When P-1 Nb2Se9(010)/P63/mmc indium monoselenide (0001) is calculated with r2SCAN+rVV10, the ideal work of separation is 0.18 J/m², the shortest interfacial contact distance is 3.25 Å and the dipole potential step across the interface is -0.04 eV.